Simulation summary

- Cs3AuSeS [R3c]: r2SCAN meta-GGA me* 0.46 mₑ
- La4Zr3O12 [P-1]: r2SCAN meta-GGA me* 2.60 mₑ
- Pb3Zn2SeSTe3 [Cm]: rev-vdW-DF2 me* 0.22 mₑ
- MgZnTh2N4 [Pmm2]: rVV10+SOC me* 0.26 mₑ
- cesium rubidium potassium fluoride CsRb4K3F8 [R-3m]: r2SCAN meta-GGA me* 0.50 mₑ
- sodium chromium fluoride Na5Cr3F14 [P2_1/c]: r²SCAN+U me* 2.80 mₑ
- PbBi6O4(PO4)4 [P-1]: r2SCAN meta-GGA me* 1.30 mₑ
- lithium calcium indium germanide LiCa2InGe2 [Pnma]: r2SCAN meta-GGA me* 0.31 mₑ
- C5H13N3O3 [P-1], (001) in-plane biaxial strain of +2%, no out-of-plane cell relaxation: rVV10 (remark: doubtful: a control may not isolate what it is meant to, or may not be quite as described) me* 8.96 mₑ
- CaLaNO [R3m]: SCAN+rVV10 me* 0.62 mₑ
- thallium vanadium fluoride TlVF8 [Amm2], +2% [001] uniaxial strain: r2SCAN meta-GGA me* 0.55 mₑ
- Cu4TiS4 [I-42m]: r2SCAN meta-GGA me* 1.30 mₑ